Calculated properties

Pb₂SSe (R3̄m, rhombohedral)
functional: DFT-PBEsol
unit-cell volume (hexagonal axes, 12 atoms): 324.2 Å³